First-principles data

| Compound | Symmetry | Functional | Result |
|---|---|---|---|
| AgMg2InS4 | Cmmm, #65 | r²SCAN | volume of the conventional unit cell (Z = 2) 302.4 Å³ |
| ScGaN2 | R-3m, #166 | r²SCAN | volume of the conventional unit cell (hexagonal axes) 125.3 Å³; number of atoms in the cell 12 |